- amorphous B$_{25}$Fe$_{70}$Nb$_5$: DFT (r2SCAN) (remark: a learned potential made the glass; this method failed its lab check) vibrational thermal conductivity at 300 K 0.90 W/(m K)
- NbRuTe2 in P21/c: r²SCAN+rVV10 resistivity times mean free path along worst axis 54.2 ×10⁻¹⁶ Ω m²